DFT results

orthorhombic PbHo2S4 (lead holmium sulfide) [Pnma, #62] by r2SCAN+rVV10 → volume 24 Å³ per atom
monoclinic CrNiRh intermetallic [C2/c, #15] by r²SCAN → largest atomic moment 2.54 μB, magnetisation 0.00 T, size of the spin polarisation at Fermi level 0.0 %, lead of parallel spins over the best other order -229 meV per magnetic atom
tetragonal CaNd2SnC (calcium neodymium tin carbide) [P4/mmm, #123] by r²SCAN → formation energy -0.6 eV per atom
cubic Ba2TiSnO6 (barium titanium tin oxide) [Fm-3m, #225] by r²SCAN → electronic permittivity by r2SCAN 4.87